Computed values

With r2SCAN, we obtain for Li2O (Pnma) a unit cell volume of 91.02 Å³ and a number of atoms in the cell of 12.
Calculations on TaMoS3Se (P3m1) with PBE+D3(BJ) yield a unit cell volume (6 atoms) of 112.1 Å³ and a volume per atom of 18.68 Å³.
With r²SCAN+rVV10, we obtain for GaAlPSb (No. 156) a unit cell volume (4 atoms) of 98.04 Å³.
With r2SCAN, we obtain for ZrTa2C3 (No. 12) a unit cell volume of 140.2 Å³, a number of atoms in the cell of 12 and a volume per atom of 11.68 Å³.
Calculations on Ta3Ru (No. 123) with HSE06 yield a unit cell volume of 67.03 Å³ and a number of formula units Z of 1.
Calculations on Mg2CdZnS4 (No. 156) with PBEsol yield a unit cell volume (8 atoms) of 177.9 Å³ and a volume per atom of 22.24 Å³.
With HSE06, we obtain for Cr4AgZnTe8 (F-43m) a unit cell volume (56 atoms) of 1505 Å³.
With r2SCAN, we obtain for cubic K3Bi (Fm-3m) a unit cell volume (Z = 4) of 637.5 Å³.
With r2SCAN, we obtain for L21 Ni2ZrAl a unit cell volume of 225.1 Å³ and a number of atoms in the cell of 16.
With AM05, we obtain for Cs3ScCl6 (No. 225) a unit cell volume of 1515 Å³, a number of formula units Z of 4 and a volume per atom of 37.88 Å³.
With GFN1-xTB (tight binding), we obtain for SiGe (No. 51) a unit cell volume of 92.41 Å³ and a number of atoms in the cell of 4.
Calculations on MgSnTe2 (No. 156) with r²SCAN+rVV10 yield a unit cell volume of 134.9 Å³ and a number of formula units Z of 1.
Calculations on LiTiIrSn (F-43m) with r2SCAN yield a unit cell volume (Z = 4) of 247.0 Å³ and a volume per atom of 15.44 Å³.
With r2SCAN, we obtain for Mn2Co4AlSi (No. 123) a unit cell volume (8 atoms) of 88.72 Å³.
Calculations on pyrite-type PtAs2 with optB86b-vdW yield a unit cell volume of 218.6 Å³ and a number of formula units Z of 4.
Calculations on Na2BaO (P4/nmm) with r2SCAN yield a unit cell volume (Z = 4) of 469.1 Å³.